Computed values

CHf₃Te (Cmcm) by r2SCAN meta-GGA → real part of the dielectric function at 633 nm 0.40, ε″(633 nm) 17
CrCl2 (Pnnm) by r²SCAN0 (remark: in its own antiferromagnetic order) → net magnetization 0.00 Bohr magnetons per atom
K₄(CO₃)₂·3H₂O (C2/c) by r²SCAN+rVV10 → rigidity modulus 14.2 GPa, modulus of elasticity 37.8 GPa, lateral contraction ratio ν 0.33, D_calc 2.28 g/cc, B 37.5 GPa, universal elastic anisotropy (AU) 0.81; vs expt.: density 2.13 g/cm³ (monoclinic)
CCoCuLa₂ (P4/mmm), silver on the copper site (Ag_Cu), 1 out of 6 by WC → average DOS within approximately ±0.4 eV of the Fermi level 0.634 states/eV per atom
amorphous Al59Hf41 oxynitride with 26% N by r²SCAN with HSE06's shift (remark: a learned potential made the glass) → computed band gap energy by the Tauc method 4.141 eV, index of refraction at 633 nm 2.046
BaAgO2 (P4/mmm) by r2SCAN meta-GGA → minimum silver–oxygen bond distance d_min 2.14 Å, minimum barium–oxygen bond distance d_min 2.82 Å
CaIn2I2Br2 (C2/m) by r²SCAN+rVV10 → energy above the convex hull 75 meV/atom, atomisation energy per atom 3.12 eV atom⁻¹, D_calc 4.37 g/cc, E_form (SOC) -1.195 eV atom⁻¹
C₁₆H₁₀Se₄ (P2₁/c) by r²SCAN+rVV10 → electron effective mass along b 1.7 m_e, effective mass mn* for electrons 8° away from [101̄] 2.3 m_e, electron effective mass at 23° from the normal to the ab plane 6.3 m_e
O₆SbSn₂ (P6̄c2) by r²SCAN+rVV10 → D_calc 6.46 g/cc, formation energy ΔEcp relative to the most competing phases 265 meV/atom, atomisation energy per atom 4.54 eV atom⁻¹, total density of states (TDOS) at EF 0.19 per eV per atom
amorphous Si95Ti5 oxide by a learned potential → mass density ρm 2.198 g/cc, atomic density 65.002 atoms/nm³, average cation coordination number 4.007
F₁₂MnSb₂ (P1̄) by r²SCAN+U+rVV10 → stiffness matrix element C44 15.7 GPa, stiffness matrix element C55 12.9 GPa, stiffness matrix element C66 15.3 GPa, stiffness matrix element C14 4.2 GPa, stiffness matrix element C15 3.6 GPa, stiffness matrix element C16 0.1 GPa
CaMg30HfO32 (P4/mmm) by r2SCAN meta-GGA → mean Bader basin volume V_Bader of Ca 9.8 Å3, mean Bader basin volume V_Bader of Mg 4.6 Å3, mean Bader basin volume V_Bader of Hf 12.5 Å3, mean Bader basin volume V_Bader of O 14.3 Å3